First-principles data

Formula	Space group	Functional	Result	expt.
Aurivillius-phase Bi2W2O9	Pbcn, no. 60	r2SCAN meta-GGA	isochoric heat capacity (50 K) 55 J/(mol K); isochoric heat capacity (100 K) 118 J/(mol K); isochoric heat capacity (200 K) 204 J/(mol K); isochoric heat capacity (298 K) 250 J/(mol K); isochoric heat capacity (600 K) 299 J/(mol K); isochoric heat capacity (1000 K) 315 J/(mol K)	-
Hf2BiAs	P63/mmc	r2SCAN meta-GGA	energy above hull 0.0 meV/atom; cohesive energy 5.20 eV/atom; states at Fermi level 0.24 per eV per atom; unenhanced Sommerfeld coefficient 2.28 mJ/(mol K²); density 11.88 g/cm³; formation energy with spin-orbit coupling -0.719 eV/atom	-
Mg3Cu2Al7 intermetallic	R-3m, no. 166	r2SCAN meta-GGA	energy above hull 81 meV/atom; cohesive energy 3.22 eV/atom; states at Fermi level 0.28 per eV per atom; unenhanced Sommerfeld coefficient 7.9 mJ/(mol K²); density 3.14 g/cm³	-
CuGaRhS4 (copper gallium rhodium sulfide)	P4_122, no. 91	r2SCAN meta-GGA	energy above hull 61 meV/atom; cohesive energy 4.02 eV/atom; states at Fermi level 0.88 per eV per atom; unenhanced Sommerfeld coefficient 14.49 mJ/(mol K²); density 4.98 g/cm³	-
FeOs2RuAl8	Pm	PBEsol+DMFT	electronic heat capacity coefficient γ 19.91 mJ/(mol K²)	-
VFe3Si2 (vanadium iron silicide)	P-3m1, no. 164	r2SCAN meta-GGA	energy above hull 18 meV/atom; cohesive energy 4.99 eV/atom; states at Fermi level 0.25 per eV per atom; unenhanced Sommerfeld coefficient 3.60 mJ/(mol K²); density 7.07 g/cm³	-
Pr2Ru2O7	Fd-3m	r2SCAN meta-GGA	vibrational entropy (50 K) 18 J/(mol K); vibrational entropy (100 K) 57 J/(mol K); vibrational entropy (200 K) 147 J/(mol K); vibrational entropy (298 K) 226 J/(mol K); vibrational entropy (600 K) 394 J/(mol K); vibrational entropy (1000 K) 529 J/(mol K)	-
Fe2CoGaN (iron cobalt gallium nitride)	P4/mmm, no. 123	r2SCAN meta-GGA	energy above hull 282 meV/atom; cohesive energy 4.42 eV/atom; states at Fermi level 0.56 per eV per atom; unenhanced Sommerfeld coefficient 6.55 mJ/(mol K²); density 7.85 g/cm³	-
V2CrIr2CuGa2	P-4m2, no. 115	PBEsol+DMFT	electronic heat capacity coefficient γ 14.768 mJ/(mol K²)	-
monoclinic NiTi	-	PBEsol+DMFT	electronic heat capacity coefficient γ 2.870 mJ/(mol K²)	-
CsCoS2	Immm	PBEsol+DMFT	electronic heat capacity coefficient γ 22.940 mJ/(mol K²)	-
Rh2As	Fm-3m	PET-OMAD-S (machine-learned potential)	lowest optical phonon at the zone centre (negative if imaginary) 211.4 cm⁻¹; mean linear thermal expansion coefficient at 300 K 7.767 10⁻⁶/K; mean Grüneisen parameter at 300 K 1.763; heat capacity at constant pressure at 300 K 70.62 J/(mol K); entropy at 298.15 K 92.16 J/(mol K)	-
V5P3N	P6_3/mcm, no. 193	r2SCAN meta-GGA	energy above hull 95 meV/atom; cohesive energy 5.19 eV/atom; states at Fermi level 0.59 per eV per atom; unenhanced Sommerfeld coefficient 12.42 mJ/(mol K²); density 5.86 g/cm³	-
RbLiSe (rubidium lithium selenide)	P4/nmm, no. 129	DFT (PBEsol)	lowest optical phonon at the zone centre (negative if imaginary) 68.27 cm⁻¹; mean linear thermal expansion coefficient at 300 K 28.61 10⁻⁶/K; thermal expansion coefficient across the c axis at 300 K 29.78 10⁻⁶/K; thermal expansion coefficient along the c axis at 300 K 26.28 10⁻⁶/K; mean Grüneisen parameter at 300 K 1.355; heat capacity at constant pressure at 300 K 72.51 J/(mol K)	-
Ba2Zn4Ga intermetallic	P2_1/m, no. 11	r2SCAN meta-GGA	energy above hull 62 meV/atom; cohesive energy 2.09 eV/atom; states at Fermi level 0.60 per eV per atom; unenhanced Sommerfeld coefficient 9.87 mJ/(mol K²); density 5.62 g/cm³	-
VO (vanadium oxide)	Pmmn, no. 59	a learned potential, harmonic, on a structure that the potential relaxed and DFT didn't	ratio of the lowest phonon gap's upper edge to its lower (1 if there is no gap) by a learned potential 1.29; zero-point energy by a learned potential 61.1 meV per atom; vibrational entropy at 298 K by a learned potential 37.2 J/(mol K)	VO (face-centred cubic, NaCl type, Fm-3m): standard entropy 38.91 J/(mol K) (298 K)